Computed values

Sc3GaO6 (R-3)
functional: G0W0@r2SCAN (with r2SCAN's spin-orbit coupling added)
calculated minimum direct band gap (G0W0+SOC): 7.19 eV
calculated minimum direct gap minus fundamental gap from G0W0 with spin-orbit coupling: 0.08 eV